Simulation summary

| formula | space group | method | result |
|---|---|---|---|
| Ni$_2$Co$_3$Pd$_2$ | R3m, #160 | SevenNet-0 (machine-learned potential) | unit cell volume (hexagonal axes, 21 atoms) 262.6 Å³ |
| HgCd2SeTe2 | Imm2 | Stillinger-Weber (force field) | unit-cell volume 382.0 Å³; number of atoms in the cell 12 |
| PtTe | R$\bar{3}$m, #166 | r2SCAN+rVV10 | volume of the conventional unit cell (hexagonal axes, Z = 6) 291.2 Å³ |
| hexagonal Pd2Ge | P-62m | PET-OMAD-S (machine-learned potential) | unit cell volume 132.2 Å³; number of formula units Z 3 |
| Ag | - | SevenNet-0 (machine-learned potential) | unit cell volume (4 atoms) 72.37 Å³ |
| MoTiSi | I4$_1$md, #109 | LDA | cell volume V (12 atoms) 185.5 Å³; volume per atom 15.46 Å³ |
| SnInCaSr | F$\bar{4}$3m, #216 | r²SCAN | conventional cell volume 493.0 Å³; number of formula units Z 4 |
| InBr | Cmcm, #63 | r²SCAN | unit cell volume (8 atoms) 260.3 Å³ |
| Ba$_7$B$_{30}$ | P4/mmm, #123 | r2SCAN+rVV10 | unit cell volume (Z = 1) 492.5 Å³ |
| PbAt2 | R-3m | r2SCAN+rVV10+SOC | unit-cell volume (hexagonal axes) 400.1 Å³; number of atoms in the cell 9 |
| Ni$_2$Pt$_6$DyAs$_2$ | C2/m, #12 | GGA-PBE | cell volume (22 atoms) 357.9 Å³ |
| Sn$_2$InCu$_6$Pd$_6$ | C2/m, #12 | r²SCAN | unit cell volume (Z = 2) 442.7 Å³; volume per atom 14.76 Å³ |